First-principles data

| Compound | Symmetry | Method | Remark | Total energy with respect to the P3m1 structure [meV/atom] |
|---|---|---|---|---|
| BiPbAu | Fddd, #70 | WC | doubtful: it includes the strain energy of another functional's geometry | -31.21 |